First-principles data

Calculations on Ag2TiGeO5 (Cmc2_1) with r²SCAN yield an E_hull of 78 meV/atom, an atomisation energy per atom of 4.86 eV per atom and a D_calc of 6.15 g/cm3. Calculations on HoZn (Pm-3m) with r²SCAN yield a shear modulus μ of 36.9 GPa, an elastic modulus (E) of 93.9 GPa, a Poisson's ratio (μ) of 0.27, a D_calc of 8.72 g/cm3, a bulk modulus (K) of 68.6 GPa and an A^U of 0.68.